| Formula | Symmetry | System | Method | Remark | Result |
|---|---|---|---|---|---|
| cubic lanthanum sesquioxide | Ia-3 | Zr-for-La substitution, site 8a at 0 0 0, in the growth that favours it most | r²SCAN with HSE06 band edges | - | formation energy with Fermi level at valence band top (charge +1) -3.44 eV; formation energy with Fermi level at valence band top (charge 0) 0.94 eV; formation energy with Fermi level at valence band top (charge -1) 6.18 eV |
| double perovskite Sr2LuIrO6 | - | - | r²SCAN | - | mean on site force constant (Sr) 86 N/m; mean on site force constant (Lu) 250 N/m; mean on site force constant (Ir) 698 N/m; mean on site force constant (O) 170 N/m |
| CrRh4 | I4/m | -0.5% uniaxial strain along [100] | r²SCAN | - | lowest optical phonon at the zone centre (negative if imaginary) 163.5 cm⁻¹ |
| MoSeS (molybdenum sulfoselenide) | P-6m2 | at 300 K | r²SCAN+rVV10 | - | lattice thermal conductivity 46 W/(m K); isotopically pure lattice thermal conductivity 53 W/(m K); lattice thermal conductivity in 100 nm grains 20 W/(m K); lattice thermal diffusivity 25 mm²/s; isochoric heat capacity 1.89 MJ/(m³ K); heat capacity weighted anharmonic linewidth percent of frequency 0.25 |
| enargite-type copper(I) tetrathiophosphate | - | Er-for-Cu substitution, site 2a at 0 0.15 0 | r²SCAN with HSE06 band edges | - | emission width at 300 K (hole capture at charge +1) 0.32 eV |
| Ti2Rh3Pt3 | Pmmm | - | r²SCAN | - | absorption of a small sphere in water (400 to 700 nm) 6.2 μm²/μm³; absorption of a small sphere in water (700 to 1350 nm) 2.4 μm²/μm³ |
| BaZn3ScGaO7 | P63mc | - | r²SCAN | - | volume 12.9 Å³ per atom |
| GdYCF2 | P3m1 | - | r²SCAN | - | distance to the next valence band of its spin 0.00 eV |
| LaIrSiN | P4/nmm | - | r²SCAN | - | elastic constant (C11) 274 GPa; elastic constant (C12) 116 GPa; elastic constant (C13) 112 GPa; elastic constant (C33) 354 GPa; elastic constant (C44) 86.9 GPa; elastic constant (C66) 116 GPa |
| InGa2AlN2P2 | Pm | - | HSE06 | - | formation energy -0.30 eV per atom |
| CeTcH4 | Ama2 | - | r²SCAN | - | electron effective mass 0.76 electron masses |
| CH4N2Te | P2_1/c | - | rVV10 | - | theoretical smallest direct gap 2.879 eV |
| RbRhO2 | R-3m | - | HSE06 | - | theoretical band gap 3.16 eV |
| AlMoO3 | P21/m | - | Boltzmann equation in r²SCAN+U | without scattering by spins | ratio of the best direction's lattice thermal conductivity to the worst's at 300 K by the Boltzmann equation in r2SCAN+U 2.67; lattice thermal conductivity in its worst direction at 300 K by the Boltzmann equation in r2SCAN+U 16.61 W/(m K); mean lattice thermal conductivity at 300 K by the Boltzmann equation in r2SCAN+U 29.20 W/(m K) |
| Ga2NAs | R3m | - | rSCAN | - | density of states within about 0.2 eV of the Fermi level 0.109 states/eV per atom |
| LaPuO2Te | I4mm | - | r²SCAN | - | magnetisation 0.54 T |
| Tl2Ag2ThTe4 | C2/m | - | r²SCAN+rVV10 | - | electron mass (at 7° from c) 0.48 m_e; electron mass (along b) 0.50 m_e; electron mass (at 7° from the normal to the bc plane) 3.2 m_e |
| Sc4PtZnGa2 | R-3m | - | r²SCAN | - | formation energy -0.77 eV per atom |
| K6MgO4 | P63mc | - | r²SCAN | - | nearest neighbours (Mg–O) 2.00 Å; nearest neighbours (K–O) 2.65 Å |
| BaGe2 | Pnma | self-trapped hole | r²SCAN | no self-trapped carrier was found | trapping energy 0.00 eV |
| Ca3Cd3CoO8 | R-3m | - | r²SCAN+SOC | - | magnetic anisotropy constant 0.034 MJ/m³; magnetic anisotropy energy 0.043 meV per magnetic atom |
| alpha-trimagnesium diantimonide | - | O-for-Sb substitution, in the growth that favours it most | r²SCAN+rVV10 with HSE06 band edges | - | formation energy with Fermi level at valence band top (charge +1) 1.26 eV; formation energy with Fermi level at valence band top (charge 0) 1.88 eV; formation energy with Fermi level at valence band top (charge -1) 2.72 eV |
| Bi3TeS2 | P-3m1 | - | HSE06+D3(BJ) | - | theoretical band gap 0.00 eV |
| Al4N3P | Pm | neutral F interstitial, 32-atom cell | r²SCAN+D3(BJ)-ATM | doubtful | net spin moment of the cell 0.333 μB; largest spin moment on one atom 0.062 μB |